Task: estimate the r2SCAN+rVV10 result for triclinic SnMoO4F2 in P-1.
Answer: cell volume V 198.9 Å³, number of atoms in the cell 16 and volume per atom 12.43 Å³

Task: estimate the PBEsol result for ScZnGaO4 in R3m.
Answer: cell volume V (hexagonal axes) 244.1 Å³ and number of formula units Z 3

Task: estimate the MACE-MPA-0 (machine-learned potential) result for SiO2 in I41/amd.
Answer: cell volume V 107.2 Å³ and number of atoms in the cell 12

Task: estimate the WC result for rock-salt HfN in Fm-3m.
Answer: cell volume V 91.88 Å³ and number of formula units Z 4

Task: estimate the PBE result for tetragonal AgIn2Bi in P4/mmm.
Answer: cell volume V (Z = 1) 105.6 Å³ and volume per atom 26.39 Å³

Task: estimate the WC result for Li2CdI4 in C2/m.
Answer: cell volume V (14 atoms) 459.6 Å³ and volume per atom 32.83 Å³

Q: What does MACE-MPA-0 (machine-learned potential) give for monoclinic ordered Ta0.5Nb0.5Al3 in C2/m?
A: The cell volume V (16 atoms) is 245.5 Å³.

Q: What does rev-vdW-DF2 give for monoclinic NbPtSe2Te2 in Pm?
A: The cell volume V (Z = 1) is 149.7 Å³ and the volume per atom is 24.94 Å³.

Task: estimate the PBEsol result for Fe2MnNi9 in Cmmm.
Answer: cell volume V 256.6 Å³, number of atoms in the cell 24 and volume per atom 10.69 Å³

Q: What does r²SCAN give for Rb2SrBeH6 in P21?
A: The cell volume V is 663.6 Å³, the number of formula units Z is 4 and the volume per atom is 16.59 Å³.

Task: estimate the CHGNet 0.3.0 (machine-learned potential) result for CdZnSe2 in P3m1.
Answer: cell volume V 106.3 Å³, number of formula units Z 1 and volume per atom 26.58 Å³

Task: estimate the SevenNet-l3i5+D3(BJ) (machine-learned potential) result for rhombohedral Y2SSe2 in R3m.
Answer: cell volume V (hexagonal axes, 15 atoms) 399.5 Å³

Task: estimate the HSE06 result for KRb3Te2Br8I4 in Pm.
Answer: cell volume V 730.5 Å³, number of atoms in the cell 18 and volume per atom 40.59 Å³

Task: estimate the LDA result for monoclinic PbCdSSe in C2/m.
Answer: cell volume V (Z = 4) 371.7 Å³ and volume per atom 23.23 Å³

Q: What does r²SCAN give for Mg2Rh3Si in R-3m?
A: The cell volume V (hexagonal axes, Z = 3) is 274.3 Å³ and the volume per atom is 15.24 Å³.

Q: What does r²SCAN give for La3MnRuS7 in P21?
A: The cell volume V is 542.4 Å³, the number of atoms in the cell is 24 and the volume per atom is 22.60 Å³.

Task: estimate the HSE06 result for 2H delafossite AuAlO2.
Answer: cell volume V (8 atoms) 88.91 Å³

Q: What does PBEsol give for orthorhombic ZrNiRh2 in Pmmm (remark: doubtful: it relaxed to a cell whose proportions differ from the given one's by over 8%)?
A: The cell volume V is 56.79 Å³ and the number of formula units Z is 1.

Task: estimate the r²SCAN result for orthorhombic Ca6AgAu2 in Immm.
Answer: cell volume V (Z = 4) 1092 Å³

Q: What does r2SCAN+rVV10 give for monoclinic TlPb2F7 in C2/m?
A: The cell volume V is 310.8 Å³, the number of formula units Z is 2 and the volume per atom is 15.54 Å³.

Task: estimate the r²SCAN result for hexagonal Cd2ZnS3 in P6_3mc.
Answer: cell volume V 281.1 Å³ and number of atoms in the cell 12

Q: What does PBEsol give for Hf3InN4 in Pm-3m?
A: The cell volume V (Z = 1) is 94.12 Å³.

Task: estimate the EAM (force field) result for dhcp palladium.
Answer: cell volume V 58.82 Å³ and number of atoms in the cell 4

Task: estimate the r²SCAN result for trigonal Ce2(CN2)N2 in P-3m1.
Answer: cell volume V (Z = 1) 105.8 Å³

Task: estimate the PET-OMat-S (machine-learned potential) result for Al10As3P5Sb2 in Pm.
Answer: cell volume V (20 atoms) 370.5 Å³ and volume per atom 18.52 Å³

Task: estimate the PBEsol result for monoclinic ScGaO3 in Cm.
Answer: cell volume V (20 atoms) 223.2 Å³

Q: What does rigid-ion Morse (force field) give for LiFeTi2O6 in R3 (remark: not the ground state)?
A: The cell volume V (hexagonal axes, 30 atoms) is 302.2 Å³.

Task: estimate the r2SCAN+SOC result for tetragonal TaNb2Mo5 in I4/mmm.
Answer: cell volume V (Z = 2) 262.5 Å³

Task: estimate the r2SCAN+rVV10 result for W3MoTe8 in P-6m2.
Answer: cell volume V 308.3 Å³ and number of formula units Z 1

Q: What does MS-B86bl give for tetragonal ordered SrTa0.5Nb0.5NO2 in I4?
A: The cell volume V (20 atoms) is 274.4 Å³.

Q: What does PBEsol give for tetragonal Ni3Ga in I4/mmm?
A: The cell volume V (Z = 2) is 87.89 Å³.

Q: What does r²SCAN give for tetragonal ZnBe7O8 in P-42m?
A: The cell volume V is 118.4 Å³ and the number of atoms in the cell is 16.